Task: estimate the r²SCAN+rVV10 result for VCu2Bi in P42/mmc.
Answer: total spin moment 0.00 μB/formula unit

Q: What does r²SCAN+rVV10 give for Na13Ta3W2Se20 in Cc?
A: The total spin moment is 0.00 μB/formula unit.

Task: estimate the r²SCAN+rVV10 result for ZrTiFe₄ in F-43m (remark: doubtful).
Answer: total spin moment 6.92 μB/formula unit

Q: What does r²SCAN give for ZnBeAlSi₂N₅ in P1?
A: The total spin moment is 0.00 μB/formula unit.